We ran PET-OMAD-S (machine-learned potential) on TiZrSiGe (space group Pmmm, no. 47) and found that its unit cell volume is 131.9 Å³ and its number of atoms in the cell is 8.
We ran r2SCAN on IrBe2 (space group Cmcm) and found that its unit cell volume is 120.6 Å³ and its number of atoms in the cell is 12.
We ran r2SCAN on Zr4MgO9 (space group I-4, no. 82) and found that its volume of the conventional unit cell is 322.6 Å³ and its number of atoms in the cell is 28.
When SnZnAc2 (space group Fm-3m, no. 225) is calculated with r2SCAN, the unit-cell volume (Z = 4) is 518.5 Å³ and the volume per atom is 32.40 Å³.
We ran r2SCAN on SnAgF8 (space group C2/m, no. 12) and found that its unit cell volume (20 atoms) is 273.8 Å³.
When PbLaO (space group P4/nmm, no. 129) is calculated with rev-vdW-DF2, the volume of the conventional unit cell is 144.0 Å³, the number of atoms in the cell is 6 and the volume per atom is 24.00 Å³.
When GeSi7C8 (space group R3m, no. 160) is calculated with PBE, the cell volume V (hexagonal axes) is 513.8 Å³ and the number of formula units Z is 3.
We ran PET-OMat-S (machine-learned potential) on Cu7Rh3 (space group Cm, no. 8) and found that its cell volume is 252.9 Å³ and its number of formula units Z is 2.